defect chalcopyrite HgAl2Te4, negative charge carriers (e⁻) / r²SCAN+SOC / absolute Seebeck coefficient S(T = 900 K) at doping level N = 1e+18 cm⁻³: -592 μV K⁻¹ / absolute Seebeck coefficient S(T = 900 K) at doping level N = 1e+19 cm⁻³: -395 μV K⁻¹ / absolute Seebeck coefficient S(T = 900 K) at doping level N = 1e+20 cm⁻³: -209 μV K⁻¹ / absolute Seebeck coefficient S(T = 900 K) at doping level N = 1e+21 cm⁻³: -71 μV K⁻¹
Ba7Bi4O (C2/m), negative charge carriers (e⁻) / HSE06+SOC / absolute Seebeck coefficient S(T = 900 K) at doping level N = 1e+18 cm⁻³: -633 μV K⁻¹ / absolute Seebeck coefficient S(T = 900 K) at doping level N = 1e+19 cm⁻³: -478 μV K⁻¹ / absolute Seebeck coefficient S(T = 900 K) at doping level N = 1e+20 cm⁻³: -285 μV K⁻¹ / absolute Seebeck coefficient S(T = 900 K) at doping level N = 1e+21 cm⁻³: -103 μV K⁻¹
MgCd4O5 (I4/m), free holes / r²SCAN+SOC (remark: The undoped crystal's own electrons and holes change the coefficient by 10 μV/K or more up to 10¹⁹ per cm³ at 600 K and up to 10²⁰ at 900 K, and the second set's often at heavier doping and lower temperature too. Those values, of which some even have their sign reversed, hang on the gap, and on giving electrons and holes the same relaxation time. r2SCAN usually makes a gap too narrow. HSE06 gives these bands a gap of 1.33 eV) / absolute Seebeck coefficient S(T = 900 K) at doping level N = 1e+18 cm⁻³: -171 μV K⁻¹ / absolute Seebeck coefficient S(T = 900 K) at doping level N = 1e+19 cm⁻³: 51 μV K⁻¹ / absolute Seebeck coefficient S(T = 900 K) at doping level N = 1e+20 cm⁻³: 428 μV K⁻¹ / absolute Seebeck coefficient S(T = 900 K) at doping level N = 1e+21 cm⁻³: 250 μV K⁻¹
Y2SiO4(CO3) (P-1), negative charge carriers (e⁻) / HSE06+SOC / absolute Seebeck coefficient S(T = 900 K) at doping level N = 1e+18 cm⁻³: -813 μV K⁻¹ / absolute Seebeck coefficient S(T = 900 K) at doping level N = 1e+19 cm⁻³: -614 μV K⁻¹ / absolute Seebeck coefficient S(T = 900 K) at doping level N = 1e+20 cm⁻³: -416 μV K⁻¹ / absolute Seebeck coefficient S(T = 900 K) at doping level N = 1e+21 cm⁻³: -216 μV K⁻¹
Ba3SrMo4O16 (P1), negative charge carriers (e⁻) / r²SCAN+SOC / absolute Seebeck coefficient S(T = 900 K) at doping level N = 1e+18 cm⁻³: -799 μV K⁻¹ / absolute Seebeck coefficient S(T = 900 K) at doping level N = 1e+19 cm⁻³: -601 μV K⁻¹ / absolute Seebeck coefficient S(T = 900 K) at doping level N = 1e+20 cm⁻³: -403 μV K⁻¹ / absolute Seebeck coefficient S(T = 900 K) at doping level N = 1e+21 cm⁻³: -211 μV K⁻¹
Sr2Ca2Bi2O (I4/mmm), negative charge carriers (e⁻) / HSE06+SOC / absolute Seebeck coefficient S(T = 900 K) at doping level N = 1e+18 cm⁻³: -425 μV K⁻¹ / absolute Seebeck coefficient S(T = 900 K) at doping level N = 1e+19 cm⁻³: -282 μV K⁻¹ / absolute Seebeck coefficient S(T = 900 K) at doping level N = 1e+20 cm⁻³: -124 μV K⁻¹
VRuAs (F-43m), free holes / HSE06+SOC / absolute Seebeck coefficient S(T = 900 K) at doping level N = 1e+18 cm⁻³: 443 μV K⁻¹ / absolute Seebeck coefficient S(T = 900 K) at doping level N = 1e+19 cm⁻³: 565 μV K⁻¹ / absolute Seebeck coefficient S(T = 900 K) at doping level N = 1e+20 cm⁻³: 374 μV K⁻¹ / absolute Seebeck coefficient S(T = 900 K) at doping level N = 1e+21 cm⁻³: 189 μV K⁻¹
BiAlBr6 (P-1), negative charge carriers (e⁻) / r²SCAN+SOC / absolute Seebeck coefficient S(T = 900 K) at doping level N = 1e+18 cm⁻³: -685 μV K⁻¹ / absolute Seebeck coefficient S(T = 900 K) at doping level N = 1e+19 cm⁻³: -486 μV K⁻¹ / absolute Seebeck coefficient S(T = 900 K) at doping level N = 1e+20 cm⁻³: -287 μV K⁻¹ / absolute Seebeck coefficient S(T = 900 K) at doping level N = 1e+21 cm⁻³: -72 μV K⁻¹
α-beryllium hydride (Ibam), free holes / r²SCAN+SOC / absolute Seebeck coefficient S(T = 900 K) at doping level N = 1e+18 cm⁻³: 806 μV K⁻¹ / absolute Seebeck coefficient S(T = 900 K) at doping level N = 1e+19 cm⁻³: 608 μV K⁻¹ / absolute Seebeck coefficient S(T = 900 K) at doping level N = 1e+20 cm⁻³: 410 μV K⁻¹ / absolute Seebeck coefficient S(T = 900 K) at doping level N = 1e+21 cm⁻³: 217 μV K⁻¹
CdCl2-type CdBr2 (R-3m), holes / HSE06+SOC / absolute Seebeck coefficient S(T = 900 K) at doping level N = 1e+18 cm⁻³: 848 μV K⁻¹ / absolute Seebeck coefficient S(T = 900 K) at doping level N = 1e+19 cm⁻³: 650 μV K⁻¹ / absolute Seebeck coefficient S(T = 900 K) at doping level N = 1e+20 cm⁻³: 452 μV K⁻¹ / absolute Seebeck coefficient S(T = 900 K) at doping level N = 1e+21 cm⁻³: 254 μV K⁻¹
chalcopyrite cadmium silicon arsenide, negative charge carriers (e⁻) / HSE06+SOC / absolute Seebeck coefficient S(T = 900 K) at doping level N = 1e+18 cm⁻³: -391 μV K⁻¹ / absolute Seebeck coefficient S(T = 900 K) at doping level N = 1e+19 cm⁻³: -230 μV K⁻¹ / absolute Seebeck coefficient S(T = 900 K) at doping level N = 1e+20 cm⁻³: -181 μV K⁻¹
ZnTa2O6 (P42/mnm), electrons / HSE06+SOC / absolute Seebeck coefficient S(T = 900 K) at doping level N = 1e+18 cm⁻³: -780 μV K⁻¹ / absolute Seebeck coefficient S(T = 900 K) at doping level N = 1e+19 cm⁻³: -582 μV K⁻¹ / absolute Seebeck coefficient S(T = 900 K) at doping level N = 1e+20 cm⁻³: -384 μV K⁻¹ / absolute Seebeck coefficient S(T = 900 K) at doping level N = 1e+21 cm⁻³: -186 μV K⁻¹
Ag2GeSe2S (Cmc21), free holes / r²SCAN+SOC (remark: The undoped crystal's own electrons and holes change the coefficient by 10 μV/K or more up to 10¹⁸ per cm³ at 600 K and up to 10¹⁹ at 900 K, and the second set's often at heavier doping and lower temperature too. Those values, of which some even have their sign reversed, hang on the gap, and on giving electrons and holes the same relaxation time. r2SCAN usually makes a gap too narrow. HSE06 gives these bands a gap of 1.05 eV) / absolute Seebeck coefficient S(T = 900 K) at doping level N = 1e+18 cm⁻³: -164 μV K⁻¹ / absolute Seebeck coefficient S(T = 900 K) at doping level N = 1e+19 cm⁻³: 302 μV K⁻¹ / absolute Seebeck coefficient S(T = 900 K) at doping level N = 1e+20 cm⁻³: 292 μV K⁻¹ / absolute Seebeck coefficient S(T = 900 K) at doping level N = 1e+21 cm⁻³: 142 μV K⁻¹
Ba2SrBi2 (Cmc21), holes / r²SCAN+SOC (remark: The undoped crystal's own electrons and holes change the coefficient by 10 μV/K or more up to 10¹⁹ per cm³ at 900 K, and the second set's often at heavier doping and lower temperature too. Those values hang on the gap, and on giving electrons and holes the same relaxation time. r2SCAN usually makes a gap too narrow. HSE06 gives these bands a gap of 0.88 eV) / absolute Seebeck coefficient S(T = 900 K) at doping level N = 1e+18 cm⁻³: 51 μV K⁻¹ / absolute Seebeck coefficient S(T = 900 K) at doping level N = 1e+19 cm⁻³: 413 μV K⁻¹ / absolute Seebeck coefficient S(T = 900 K) at doping level N = 1e+20 cm⁻³: 240 μV K⁻¹ / absolute Seebeck coefficient S(T = 900 K) at doping level N = 1e+21 cm⁻³: 89 μV K⁻¹
La3(BO3)S3 (P-1), free holes / r²SCAN+SOC / absolute Seebeck coefficient S(T = 900 K) at doping level N = 1e+18 cm⁻³: 696 μV K⁻¹ / absolute Seebeck coefficient S(T = 900 K) at doping level N = 1e+19 cm⁻³: 498 μV K⁻¹ / absolute Seebeck coefficient S(T = 900 K) at doping level N = 1e+20 cm⁻³: 303 μV K⁻¹ / absolute Seebeck coefficient S(T = 900 K) at doping level N = 1e+21 cm⁻³: 132 μV K⁻¹
β-lanthanum disulfide, negative charge carriers (e⁻) / HSE06+SOC / absolute Seebeck coefficient S(T = 900 K) at doping level N = 1e+18 cm⁻³: -516 μV K⁻¹ / absolute Seebeck coefficient S(T = 900 K) at doping level N = 1e+19 cm⁻³: -320 μV K⁻¹ / absolute Seebeck coefficient S(T = 900 K) at doping level N = 1e+20 cm⁻³: -141 μV K⁻¹